compound; symmetry; case; functional; result
Ba3Cu2O5 (barium copper oxide); Immm, orthorhombic; -; r²SCAN+U; bulk modulus 97 GPa
Ca2Ir3Si; R-3m; -; LDA; volume 17 Å³ per atom
CdZnO2 (cadmium zinc oxide); Pna2_1, orthorhombic; (010)-oriented surface, O-terminated, with CdZn beneath; r²SCAN; tensile surface stress averaged over directions -0.5 N/m
Hg3Zn5S6Te2; P3m1, trigonal; -; revPBE0; volume 25 Å³ per atom
Zr-Rh-Ga compound ZrRhGa4; Cmcm, orthorhombic; -; r²SCAN; "reflectance (450 nm) 55 %; reflectance (550 nm) 57 %; reflectance (633 nm) 57 %; reflectance (650 nm) 57 %"
Ca3Sc4O9 (calcium scandium oxide); C2/m, monoclinic; (111)-oriented surface; PBEsol; surface energy 1.4 J/m²
NaLiAu2F8 (sodium lithium gold fluoride); C2/m, monoclinic; -; G0W0+BSE; binding energy of the lowest direct exciton 4.630 eV
Cs3ThU3Se8; R-3m; -; r²SCAN+rVV10; volume 36 Å³ per atom